First-principles data

| formula | space group | case | method | remark | result |
|---|---|---|---|---|---|
| triclinic C28H16Cu2FeN12 | P-1, no. 2 | P_N, Wyckoff position 2i (0.12, 0.09, 0.86), chemical potentials set by the decomposition products | r2SCAN+rVV10 with HSE06 band edges | - | formation energy at the VBM for charge state 0 2.31 eV |
| tetragonal Ga2SiS | I-42d, no. 122 | Si_S, at the chemical potential limit most favorable to the defect | r2SCAN with HSE06 band edges | - | formation energy at the VBM for charge state -1 2.06 eV; formation energy at the VBM for charge state -2 3.08 eV |
| Y2Mo3O12 | Pba2 | Ce on Y's site, site 4c at 0.01 0.19 0, in the growth that favours it most | r2SCAN with HSE06 band edges | - | formation energy at the VBM for charge state +1 -2.53 eV; formation energy at the VBM for charge state 0 0.17 eV; formation energy at the VBM for charge state -1 5.55 eV |
| AgPbAsS3 | P21/c | N on S's site, site 4e at 0.38 0.72 0.64, in the growth that favours it most | r2SCAN with HSE06 band edges | - | formation energy at the VBM for charge state +1 3.12 eV; formation energy at the VBM for charge state 0 3.34 eV; formation energy at the VBM for charge state -1 3.76 eV |
| tetragonal Ag2CdSiSe4 | I-42m, no. 121 | Al_Si, at the chemical potential limit most favorable to the defect | r2SCAN+rVV10 with HSE06 band edges | further charges may be stable | formation energy at the VBM for charge state -1 0.89 eV |
| alpha-vanadium pentoxide | Pmmn, no. 59 | Li_i, at the chemical potential limit most favorable to the defect | r2SCAN+rVV10 with HSE06 band edges | further charges may be stable | formation energy at the VBM for charge state +1 -2.23 eV; formation energy at the VBM for charge state 0 0.62 eV |
| cubic ordered CdTe0.75Se0.25 | P-43m, no. 215 | F_Te, at the chemical potential limit most favorable to the defect | r2SCAN+rVV10 with HSE06 band edges | - | formation energy at the VBM for charge state +1 0.40 eV; formation energy at the VBM for charge state -1 2.78 eV |
| MgAl2S4 | R-3m | Al on Mg's site, in the growth that favours it most | r2SCAN+rVV10 with HSE06 band edges | - | formation energy at the VBM for charge state +1 -2.17 eV |